(20-1) Nb2PdSe2S4 surface (C2/m), terminated by S over Se; r2SCAN+rVV10; cleavage energy: 24.8 meV/Å²; tensile surface stress averaged over directions: 0.1 N/m
(001) GdOBr surface (P4/nmm), terminated by Br over Gd; r2SCAN+rVV10; cleavage energy: 20.0 meV/Å²; tensile surface stress averaged over directions: 0.4 N/m